Q: What does r2SCAN+rVV10 give for Y5Hg2Te2 (Cmce)?
A: The net magnetic moment μ is 0.11 μB per atom.

Task: estimate the r2SCAN+rVV10 result for Cl5 I2 Nb1 (No. 107).
Answer: I magnetic moment 0.06 μ_B

Q: What does r²SCAN give for La1 Ni2 Zn3 (No. 191)?
A: The Ni NQCC (absolute value) is 9.71 MHz, the highest zero-field quadrupole resonance frequency of the Ni nuclei is 4.86 MHz, the V_zz(Zn) is 5.85 ×10²¹ V/m², the EFG asymmetry (Zn) is 0.70, the Zn NQCC (absolute value) is 17.3 MHz and the highest zero-field quadrupole resonance frequency of the Zn nuclei is 4.80 MHz.

Q: What does r2SCAN+rVV10 give for Pd3 S8 V2 (No. 164)?
A: The Pd phonon band center is 135 1/cm, the V phonon band center is 320 1/cm and the S phonon band center is 264 1/cm.

Task: estimate the r²SCAN result for Bi1 O6 Ru1 Y1 (No. 163).
Answer: 4d orbital population per Y atom (occupied states) 1.1, DOS-weighted average of E − E_F over occupied Y 4d states -3.54 eV, 6s orbital population per Bi atom (occupied states) 1.6, DOS-weighted average of E − E_F over occupied Bi 6s states -8.63 eV, 6p orbital population per Bi atom (occupied states) 1.2 and DOS-weighted average of E − E_F over occupied Bi 6p states -4.55 eV

Task: estimate the r²SCAN result for As2 Hf1 Zr1 (No. 186).
Answer: Hf 5d partial density of states at the Fermi level per eV per Hf atom 0.48, Zr 4d partial density of states at the Fermi level per eV per Zr atom 0.63, As 4s partial density of states at the Fermi level per eV per As atom 0.003 and As 4p partial density of states at the Fermi level per eV per As atom 0.045

Q: What does r²SCAN give for B3 Pd7 (No. 186)?
A: The first-neighbor distance r(Pd–B) is 2.11 angstrom.

Task: estimate the r²SCAN result for Pt7 Si4 (No. 215).
Answer: calculated bandgap energy 0.00 eV

Task: estimate the PBEsol result for Li1 Ni1 P1 (No. 129).
Answer: out-of-plane (c-axis) ρλ product 13.50 10⁻¹⁶ Ω m²

Task: estimate the r²SCAN result for Mg3 Zn13 (No. 38).
Answer: volume-specific absorption cross-section σ_abs/V of a small sphere in H₂O (400–700 nm) 5.8 μm²/μm³ and volume-specific absorption cross-section σ_abs/V of a small sphere in H₂O (700–1350 nm) 0.63 μm²/μm³

Task: estimate the HSE06 result for MnGaAl (P42/mmc).
Answer: electronic density of states near the Fermi level (within about 0.2 eV) 0.344 states/eV per atom, DOS spin polarization near E_F -11.44 % and max. atomic spin moment m_s 3.628 μ_B

Task: estimate the r2SCAN+U result for Mo1 O6 Pu1 (No. 14).
Answer: convex hull distance ΔE_hull 16 meV/atom and calculated density 5.32 g/cm³